Simulation summary

r2SCAN meta-GGA run on GeNi2Si (space group Pmc21), (011) surface, outermost layer a half-occupied layer of Ge, subsurface Ge and 2 Ni finished: vacuum work function = 4.7 eV
r2SCAN+rVV10 run on Nb3O (space group R-3c) finished: total magnetic moment per atom = 0.0 μB/atom
PBEsol+D3 run on BaSrTl2I6 (space group R3) (remark: doubtful: it relaxed to a cell whose proportions differ from the given one's by over 8%) finished: CBM effective mass = 0.93 mₑ
r2SCAN+rVV10 with HSE06 band edges run on NdN(100)/InP(100) interface (remark: 4f levels left out) finished: Ev(NdN) - Ev(InP) = -0.0953 eV, Ec(NdN) - Ec(InP) = -0.982 eV
r2SCAN meta-GGA run on N3ScY2 (space group Immm) finished: elastic stiffness constant C11 = 365 GPa, elastic stiffness constant C12 = 92.3 GPa, elastic stiffness constant C13 = 82.0 GPa, elastic stiffness constant C22 = 349 GPa, elastic stiffness constant C23 = 94.4 GPa, elastic stiffness constant C33 = 366 GPa
PET-OMat-S (machine-learned potential) run on Al8Cu3Ni (space group Pm-3m) (remark: without LO-TO splitting) finished: ω_max(Γ) = 323 cm^-1
r2SCAN meta-GGA run on Ir2MgSn2 (space group P-3m1), +0.75% (11-20) biaxial strain finished: cell parameter a = 4.487 angstrom, unit cell dimension c = 5.474 angstrom, ρ = 11.33 g/cm3, average nearest-neighbor distance = 2.701 angstrom, shortest center-to-vertex distance in the Sn coordination polyhedron = 2.690 angstrom, distance from tin to the furthest atom in its first coordination sphere = 2.784 angstrom
r2SCAN shifted to the HSE06 gap+SOC run on Bi4In2S9 (space group P-3c1) finished: calculated optical absorption onset relative to Eg = 0.72 eV, optical absorption edge at 10 μm⁻¹ (direct transitions only) = 1.90 eV, α at 589 nm (direct transitions only) = 19 per μm, η_max of an ideal 0.5 μm thick solar cell (direct transitions only) = 15.6 %
r2SCAN meta-GGA run on InPd5Si (space group P4/mmm) finished: elastic stiffness constant C11 = 225 GPa, elastic stiffness constant C12 = 154 GPa, elastic stiffness constant C13 = 129 GPa, elastic stiffness constant C33 = 238 GPa, elastic stiffness constant C44 = 60.5 GPa, elastic stiffness constant C66 = 93.3 GPa
r2SCAN meta-GGA run on Gd2Se5U (space group Pnma) finished: hull distance = 8 meV per atom, cohesive energy Ec = 5.18 eV per atom, ρ = 7.84 g/cm3, DFT+SOC formation energy = -1.913 eV per atom
a dielectric-dependent hybrid+SOC run on β-Ga2O3/β-(AlxGa1−x)2O3 (x = 0.125) heterostructure on a (001) β-AlGaO3 substrate finished: Ec(β-Al0.25Ga1.75O3) - Ec(β-Ga2O3) = 0.199 eV, calculated Eg(β-Ga2O3) = 5.256 eV, calculated Eg(β-Al0.25Ga1.75O3) = 5.453 eV
r2SCAN+U run on BaFe4O7Yb (space group P21) finished: magnitude of the spin contribution to the ytterbium magnetic moment in the presence of SOC = 0.72 Bohr magnetons, total spin magnetization with SOC = 0.09 μB per formula unit
r2SCAN meta-GGA run on As3Fe3Ge4 (space group Im-3m) finished: ρ = 7.86 g/cm3, decomposition energy (negative if stable) = 162 meV per atom, cohesive energy Ec = 3.72 eV per atom
r2SCAN meta-GGA run on AuCuF5 (space group P-1), for T = 300 K finished: median group velocity of heat-carrying phonons along the direction of lowest thermal conductivity = 1.1 km s⁻¹, median relaxation time of heat-carrying phonons along the lowest-κ direction = 2.5 ps
r2SCAN meta-GGA run on YPtAgAu (space group F-43m) finished: g(EF) = 0.32 per eV per atom
r2SCAN+rVV10 run on As2K2LiTi (space group Ibam), for T = 300 K finished: a-axis phonon thermal conductivity κph = 3.6 W/(m K), phonon thermal conductivity along b = 1.8 W/(m K), κL,c = 4.9 W/(m K)
TM run on Au11PtZn4 (space group R3m) (remark: doubtful) finished: mean density of states in a window of roughly ±0.4 eV centred on EF = 0.346 states/eV per atom
r2SCAN meta-GGA run on Ga2NiSc5 (space group Pbam) finished: average atomic basin volume of scandium from Bader analysis = 13.0 Å³, average atomic basin volume of nickel from Bader analysis = 29.7 Å³, average atomic basin volume of gallium from Bader analysis = 31.3 Å³
r2SCAN meta-GGA run on O4TcTi (space group P-421m) finished: compression modulus = 241 GPa
r2SCAN meta-GGA run on RuSiTm (space group Pnma) finished: n(Tm 5d) per atom summed over filled states = 2.1, occupied Tm 5d band centre relative to EF = -2.55 eV, n(Ru 4d) per atom summed over filled states = 7.5, occupied Ru 4d band centre relative to EF = -2.31 eV, n(Si 3p) per atom summed over filled states = 2.8, occupied Si 3p band centre relative to EF = -3.29 eV
r2SCAN+rVV10 run on Na2Se2 (sodium diselenide) (space group P-62m) finished: formation energy = -1.0 eV per atom [experimental value: formation enthalpy -194.2 kJ/mol for NaSe, or -1.006 eV/atom]
rSCAN run on Al2CuLiO4 (space group R-3m), 1/1 SL finished: calculated band gap Eg = 2.2 eV
r2SCAN+U run on Co3H2K2O10V2 (space group C2/m) (remark: without LO-TO splitting) finished: ω_max(Γ) = 3562 cm^-1
r2SCAN meta-GGA run on PtS (platinum(II) sulfide) (space group P6222) finished: ρ = 11.04 g/cm3, decomposition energy (negative if stable) = 309 meV per atom, cohesive energy Ec = 4.55 eV per atom [experimental value: PtS (P42/mmc): cohesive energy 921 kJ/mol (heats of formation); PtS (cooperite, P42/mmc): density 10.254 g/cm³ (X-ray)]